First-principles data

formula & space group & method & remark & result \\
\hline
monoclinic TeSe$_3$O$_8$ & Pm & rev-vdW-DF2 & - & conventional cell volume 172.9 Å³; number of formula units Z 1 \\
CsLaS2 & P63/mmc & HSE06 & - & volume of the conventional unit cell (Z = 2) 261.3 Å³ \\
monoclinic Ni$_3$WB$_4$ & Cm & HSE06 & - & unit cell volume 138.8 Å³; number of atoms in the cell 16 \\
In4AsN2P & Cm & LDA & - & unit cell volume 322.6 Å³; number of formula units Z 2; volume per atom 20.16 Å³ \\
tetragonal Tl$_2$AgTaTe$_4$ & I$\bar{4}$2m & r2SCAN+rVV10 & - & unit cell volume 505.9 Å³; number of atoms in the cell 16 \\
HgCdSSe & R3m & Stillinger-Weber (force field) & - & unit cell volume (hexagonal axes, 24 atoms) 633.6 Å³; volume per atom 26.40 Å³ \\
orthorhombic cobalt hydroxyphosphate & Pnnm & r2SCAN+U+rVV10 & - & unit cell volume 398.9 Å³; number of atoms in the cell 36 \\
monoclinic Cs$_2$KLa$_3$Te$_6$ & C2/m & r²SCAN & - & unit-cell volume 1024 Å³; number of formula units Z 2 \\
cubic Ac$_3$ThPbAs$_3$ & Pm$\bar{3}$m & r²SCAN & - & unit cell volume 265.9 Å³; number of formula units Z 1 \\
CdCuAl2 & P-3m1 & PBEsol & - & unit cell volume 72.44 Å³; number of formula units Z 1 \\
chalcopyrite CdSnAs2 & I-42d & BLYP & - & unit cell volume (16 atoms) 501.9 Å³ \\
tetragonal In$_4$BiAs$_2$Sb & P$\bar{4}$m2 & MACE-MPA-0 (machine-learned potential) & - & unit cell volume (8 atoms) 270.7 Å³; volume per atom 33.83 Å³ \\
tetragonal ZrNbN$_2$ & P4/mmm & PET-OMAD-S (machine-learned potential) & - & cell volume V (4 atoms) 44.51 Å³; volume per atom 11.13 Å³ \\
monoclinic In$_2$Ga$_2$AsP$_3$ & Pm & PBE & - & unit cell volume 193.9 Å³; number of atoms in the cell 8; volume per atom 24.23 Å³ \\
layered lithium chromium oxide & - & MACE-MPA-0 (machine-learned potential) & not the ground state & cell volume (hexagonal axes, Z = 3) 111.1 Å³ \\
monoclinic Na$_2$Al$_2$SeS$_3$ & C2 & HSE06 & - & unit cell volume 376.3 Å³; number of atoms in the cell 16 \\